First-principles data

| Crystal | Symmetry | System | Method | Remark | Result |
|---|---|---|---|---|---|
| Sr2Bi2O2Se3 | C2/m | Eu on Bi's site | r2SCAN with HSE06 band edges | - | unpaired-electron count n_unp at a net charge of 0 6; unpaired-electron count n_unp at a net charge of -1 7 |
| BiCoSe | P213, no. 198 | bismuth vacancy | r2SCAN with HSE06 band edges | - | unpaired-electron count n_unp at a net charge of +3 2 |
| B-Nb2O5 | C2/c | Mo on Nb's site | r2SCAN with HSE06 band edges | further charges may be stable | unpaired-electron count n_unp at a net charge of +1 0.00; unpaired-electron count n_unp at a net charge of 0 1; unpaired-electron count n_unp at a net charge of -2 3 |
| sodium metaphosphate (NaPO3) | P-1, no. 2 | native oxygen interstitial | r2SCAN with HSE06 band edges | - | unpaired-electron count n_unp at a net charge of +1 1; unpaired-electron count n_unp at a net charge of 0 0.00; unpaired-electron count n_unp at a net charge of -1 1; unpaired-electron count n_unp at a net charge of -2 0.00 |
| 4H-tin disulfide | P63mc, no. 186 | sulfur-on-tin antisite | r2SCAN+rVV10 with HSE06 band edges | further charges may be stable | unpaired-electron count n_unp at a net charge of +1 1; unpaired-electron count n_unp at a net charge of 0 0.00 |
| Cu2AlBS4 | I-4, no. 82 | nitrogen incorporated on the sulfur sublattice | r2SCAN with HSE06 band edges | - | unpaired-electron count n_unp at a net charge of 0 1; unpaired-electron count n_unp at a net charge of -1 0.00 |
| LiCuO | I4/mmm, no. 139 | native lithium interstitial | r2SCAN with HSE06 band edges | - | unpaired-electron count n_unp at a net charge of +1 0.00; unpaired-electron count n_unp at a net charge of 0 1 |
| PtOF2 | Pca21, no. 29 | oxygen vacancy | r2SCAN+rVV10 with HSE06 band edges | - | unpaired-electron count n_unp at a net charge of 0 0.00; unpaired-electron count n_unp at a net charge of -1 1 |
| Sr2VN3 | C2/c, no. 15 | sulfur incorporated on the nitrogen sublattice, 8f site at (0.22, 0.34, 0.37) | r2SCAN with HSE06 band edges | further charges may be stable | unpaired-electron count n_unp at a net charge of +1 0.00; unpaired-electron count n_unp at a net charge of 0 1 |
| roterbärite (BiCuPdSe3) | - | selenium vacancy, 4a site at (0.23, 0.13, 0.91) | r2SCAN with HSE06 band edges | further charges may be stable | unpaired-electron count n_unp at a net charge of +1 1; unpaired-electron count n_unp at a net charge of 0 0.00 |
| Y2Hf2O5Se2 | I4/mmm, no. 139 | nitrogen incorporated on the selenium sublattice | r2SCAN with HSE06 band edges | further charges may be stable | unpaired-electron count n_unp at a net charge of 0 1; unpaired-electron count n_unp at a net charge of -1 0.00 |
| BeSeO3·H2O | P212121, no. 19 | nitrogen incorporated on the oxygen sublattice, 4a site at (0.09, 0.09, 0.08) | r2SCAN with HSE06 band edges | - | unpaired-electron count n_unp at a net charge of +1 0.00; unpaired-electron count n_unp at a net charge of 0 1; unpaired-electron count n_unp at a net charge of -1 0.00 |
| Ca9CdO10 | C2/m, no. 12 | indium incorporated on the cadmium sublattice | r2SCAN with HSE06 band edges | - | unpaired-electron count n_unp at a net charge of +1 0.00; unpaired-electron count n_unp at a net charge of 0 1; unpaired-electron count n_unp at a net charge of -1 0.00 |
| Li2ZnSnSe4 | Pc | Mg on Li's site, site 2a at 0.25 0.34 0.76 | r2SCAN with HSE06 band edges | - | unpaired-electron count n_unp at a net charge of +1 0.00; unpaired-electron count n_unp at a net charge of 0 1; unpaired-electron count n_unp at a net charge of -1 0.00 |
| CaHfTi2O7 | P-1, no. 2 | lithium incorporated on the calcium sublattice, site multiplicity 2, Wyckoff letter i, coordinates 0.0, 0.25, 0.01 | r2SCAN with HSE06 band edges | - | unpaired-electron count n_unp at a net charge of +2 1; unpaired-electron count n_unp at a net charge of +1 0.00; unpaired-electron count n_unp at a net charge of -1 0.00 |
| Si2SeS3 | Cm | P on Si's site | r2SCAN+rVV10 with HSE06 band edges | - | unpaired-electron count n_unp at a net charge of +1 0.00; unpaired-electron count n_unp at a net charge of 0 1; unpaired-electron count n_unp at a net charge of -1 0.00 |